Computed values

formula & space group & theory & S$_{vib}$(50 K) [J/(mol K)] & S$_{vib}$(100 K) [J/(mol K)] & S$_{vib}$(200 K) [J/(mol K)] & S$_{vib}$(298 K) [J/(mol K)] & S$_{vib}$(600 K) [J/(mol K)] & S$_{vib}$(1000 K) [J/(mol K)] \\
\hline
AgGa$_2$AsSe$_2$ & No. 119 & r²SCAN+rVV10 & 39.0 & 92.4 & 174.0 & 228.6 & 330.6 & 406.2 \\
Mn$_3$WO$_6$ & No. 146 & r²SCAN+U & 14 & 54 & 141 & 213 & 365 & 488 \\